Computed values

[r2SCAN+rVV10 with HSE06 band edges] Fm-3m Rh(110) on R-3 ZnSnF6(01-12) (remark: this method failed a lab check: a barrier's change between two metals on one substrate): n-type Schottky barrier = 0.154 eV, p-type Schottky barrier = 6.17 eV
[r2SCAN+rVV10 with HSE06 band edges] hexagonal VB₂(101̄2) on a cubic GaSb(110) substrate (remark: this method failed a lab check: a barrier's change between two metals on one substrate): n-type Schottky barrier = 0.453 eV, p-type Schottky barrier = 0.161 eV
[r2SCAN+rVV10 with HSE06 band edges] cubic Fe(110) on a cubic BaF₂(110) substrate (remark: this method failed a lab check: a barrier's change between two metals on one substrate): n-type Schottky barrier = 2.50 eV, p-type Schottky barrier = 6.33 eV
[r2SCAN+rVV10 with HSE06 band edges] hcp Tl(101̄0) on a tetragonal LaCuOS(001) substrate (remark: this method failed a lab check: a barrier's change between two metals on one substrate): n-type Schottky barrier = 1.86 eV, p-type Schottky barrier = 1.00 eV
[r2SCAN+rVV10 with HSE06 band edges] hexagonal Hf(0001) on a cubic SiGe(110) substrate (remark: this method failed a lab check: a barrier's change between two metals on one substrate): n-type Schottky barrier = 0.613 eV, p-type Schottky barrier = 0.395 eV